Crystal  Space group  Functional  Remark  Result
BeCu₇  Fm3̄m  DFT (r2SCAN)  -  unit cell volume (Z = 4) 354.9 Å³
Nb₄N₅  I4/m  DFT-PBE  -  volume of the conventional unit cell 203.7 Å³; number of formula units Z 2
MoIr3  P63/mmc  hybrid DFT (HSE06)  -  volume of the conventional unit cell (8 atoms) 113.1 Å³; volume per atom 14.14 Å³
orthorhombic PbCsBr₃  -  DFT-PBE  -  unit cell volume 807.7 Å³; number of formula units Z 4
Li₅GeP₃  Imm2  DFT (r2SCAN)  -  cell volume V (Z = 2) 295.4 Å³
β-Ge3N4  P63/m  r²SCAN+D3  -  cell volume V (14 atoms) 171.4 Å³
ScN  P4₂/mnm  DFT (r2SCAN)  -  cell volume (8 atoms) 119.4 Å³
PbTe  P6₃/mmc  r²SCAN+rVV10  -  volume of the unit cell 413.6 Å³; number of formula units Z 6; volume per atom 34.47 Å³
La₆ThO₁₂  P2/m  DFT (r2SCAN)  -  unit cell volume (Z = 1) 311.4 Å³; volume per atom 16.39 Å³
Ga₂ZnPt  P3̄m1  PET-OMAD-S (machine-learned potential)  -  unit cell volume 69.55 Å³; number of formula units Z 1; volume per atom 17.39 Å³
Ru₃Cr  P6₃/mmc  r²SCAN+rVV10  -  unit cell volume 207.4 Å³; number of atoms in the cell 16
Sc2GaAl3N6  Cm  PET-OMAD-S (machine-learned potential)  -  volume of the unit cell (Z = 2) 229.1 Å³; volume per atom 9.547 Å³
VCdO₃  Pnma  r²SCAN+rVV10  -  unit cell volume (20 atoms) 264.4 Å³
Sn₂Si₃Ge₃  Pm  DFT (r2SCAN)  -  unit cell volume 195.4 Å³; number of formula units Z 1; volume per atom 24.43 Å³
Ga₃AlIr₂Zr₂  Cm  DFT-PBEsol  -  conventional cell volume 264.1 Å³; number of formula units Z 2
BiMg₂SbN₄  I4̄m2  DFT-PBEsol  -  cell volume V (16 atoms) 197.6 Å³; volume per atom 12.35 Å³
MgZn3O4  I-42m  SevenNet-l3i5 (machine-learned potential)  -  unit cell volume (16 atoms) 197.7 Å³; volume per atom 12.36 Å³
In₂Au₇Y₃  Immm  DFT (r2SCAN)  -  cell volume V (24 atoms) 495.6 Å³; volume per atom 20.65 Å³
CsSrBi  P63/mmc  r²SCAN+rVV10  -  cell volume V 241.2 Å³; number of formula units Z 2; volume per atom 40.20 Å³
Ir₄PtRuSi₆  I4̄2m  DFT (LDA)  -  conventional cell volume (Z = 2) 370.0 Å³
Mg2HgZnS4  Cm  PBEsol+D3(BJ)  -  conventional cell volume 347.5 Å³; number of formula units Z 2
SnCoY₂O₆  P31m  r²SCAN+U+rVV10  -  cell volume V (Z = 3) 401.1 Å³
ZnCdMg₂O₄  P3m1  DFT-PBE  -  unit cell volume 106.9 Å³; number of formula units Z 1
NiAs-type ScTe  P63/mmc  r²SCAN+rVV10  -  cell volume (Z = 2) 101.3 Å³
Ag9InGaBi  P3m1  PET-OMAD-S (machine-learned potential)  -  conventional cell volume (Z = 1) 215.9 Å³
ZnHgMgS₃  P3m1  PET-OMAD-S+D3(BJ) (machine-learned potential)  -  cell volume 129.5 Å³; number of formula units Z 1
PbLi₂NAs  P4/mmm  DFT-PBE  -  cell volume V 82.14 Å³; number of atoms in the cell 5
Al₈Fe₄Hf  I4/mmm  DFT (r2SCAN)  doubtful  volume of the conventional unit cell 362.9 Å³; number of atoms in the cell 26
HfGe₃O₈  I4/mmm  MACE-MPA-0 (machine-learned potential)  -  cell volume 234.3 Å³; number of formula units Z 2
TiTa2Se4  C2/m  PET-OMat-S (machine-learned potential)  -  cell volume V 276.8 Å³; number of atoms in the cell 14
TcLa₆O₁₂  R3̄  DFT (r2SCAN)  -  unit cell volume (hexagonal axes) 910.3 Å³; number of formula units Z 3
orthorhombic PtSi  Pnma  PET-MAD-S 1.6 (machine-learned potential)  -  volume of the conventional unit cell (8 atoms) 121.3 Å³